compound  symmetry  case  measured  method  result
NiF$_3$  I4$_1$/a, no. 88  -  -  r2SCAN+U  magnetic moment 0.25 μ_B/atom
Cs$_2$MgHg$_2$Te$_4$  I$\bar{4}$2d, no. 122  -  -  DFT-PBE  atomic volume 63.0 Å^3/atom
GdAuAl$_3$  P4/nmm, no. 129  -  -  DFT-r2SCAN  density ρ 7.34 g/cm³; formation energy with respect to competing phases 26 meV per atom; cohesive energy 4.26 eV/atom; D(E$_F$) 0.31 per eV per atom
C15 LaOs$_2$  Fd$\bar{3}$m, no. 227  (110) face  -  DFT-PBE  specific surface energy 1.52 J/m²
TiTaRu$_2$  Fm$\bar{3}$m, no. 225  -  -  DFT-r2SCAN  atomic volume 15.2 Å^3/atom
ceria (CeO2)  Fm-3m  at 2 GPa  CeO2 (Fm-3m) at ambient pressure: refractive index 2.42 (at 589 nm); CeO2 (fluorite, Fm-3m) at ambient pressure: electronic permittivity 5.31  DFT-PBEsol  lowest optical phonon frequency at Γ (imaginary shown as negative) 288.0 1/cm; average electronic part of the relative permittivity 7.781; polarization-averaged long-wavelength refractive index 2.789; double refraction (n$_e$ − n$_o$) 0.000
Sr$_2$ZnN$_2$  I4/mmm, no. 139  -  -  GW (G0W0 from PBE)  calculated E$_g$ (direct) 1.698 eV
ordered Cd$_{0.75}$Zn$_{0.25}$Se  Pm, no. 6  +2.4% axial strain along [100] at fixed cross-section  -  HSE06@PBE  calculated E$_g$ (direct) 1.373 eV
HfTiC  R3m  -  -  DFT-r2SCAN  basal-plane ρ$_e$-ph at 300 K 28.26 μΩ-cm; c-axis electron-phonon resistivity at 300 K 52.78 μΩ-cm; electron-phonon coupling constant λ 0.441; electronic mean free path ℓ at 300 K 4.319 nm
NaMnAs  P4/nmm, no. 129  -  -  DFT-r2SCAN  magnetic moment 0.00 μ_B/atom
scheelite-type LuCrO$_4$  -  -  -  DFT-PBEsol  magnetic moment 0.17 μ_B/atom
TaSe$_2$  -  nanosheet, two monolayers stacked with a 180° twist, selenium above selenium  -  PBE+D3(BJ)  unit-cell edge length a 3.432 Å; mean nearest-neighbour (NN) spacing 2.598 Å; separation of the outermost nuclei along the surface normal 10.20 Å; centre-to-centre interlayer spacing 6.834 Å